Simulation summary

r²SCAN with HSE06 band edges run on Ti₂BaF₁₀ (space group C2/c), Baᵢ defect (remark: further charges may be stable) finished: ZPL position for hole capture by a center of charge +1 = 3.93 eV, Eem (radiative h⁺ capture, initial charge +1) = 2.77 eV, full width at half maximum of the emission band at 300 K for hole capture at charge +1 = 0.71 eV
r²SCAN+rVV10 run on Hf4CN (space group Cmmm) finished: formation energy from the elements = -1.07 eV per atom
GGA-PBEsol run on TiCu2Al (space group F-43m) finished: lowest Γ-point phonon frequency excluding acoustic modes (imaginary reported as negative) = 171.2 1/cm, electron-phonon coupling constant λ = 0.386, electron mean free path at 300 K = 4.191 nm
r²SCAN shifted to the HSE06 gap run on IrCrCaO₆ (space group P3̄1c) finished: refractive index at 589 nm (E ⊥ c) = 2.19, n (E ∥ c, λ = 589 nm) = 2.66
r²SCAN+SOC run on ordered Ga₀.₂₅Al₀.₇₅Sb (space group P4̄3m), n-type carriers (remark: The undoped crystal's own electrons and holes change the coefficient by 10 μV/K or more up to 10¹⁸ per cm³ at 900 K, and the second set's often at heavier doping and lower temperature too. Those values hang on the gap, and on giving electrons and holes the same relaxation time. r2SCAN usually makes a gap too narrow. HSE06 gives these bands a gap of 0.90 eV) finished: absolute Seebeck coefficient S(T = 600 K) at doping level N = 1e+18 cm⁻³ = -338 μV K⁻¹, absolute Seebeck coefficient S(T = 600 K) at doping level N = 1e+19 cm⁻³ = -166 μV K⁻¹, absolute Seebeck coefficient S(T = 600 K) at doping level N = 1e+20 cm⁻³ = -81 μV K⁻¹
r²SCAN run on CuSr₂ (space group C2/m), (010) facet, t_film = 8.6 Å finished: work function φ = 2.70 eV
r²SCAN run on Th6Mn23-type Fe₂₃Y₆ finished: distance between nearest iron atoms = 2.48 angstrom, shortest Y–Fe bond length = 2.92 angstrom
HSE06+SOC run on PtFeTi₂Sb₂ (space group I4̄2d), positive charge carriers (holes) finished: highest power factor normalised by the relaxation time at 300 K = 23 ×10¹⁰ W/(m K² s), highest power factor normalised by the relaxation time at 600 K = 53 ×10¹⁰ W/(m K² s), highest power factor normalised by the relaxation time at 900 K = 68 ×10¹⁰ W/(m K² s)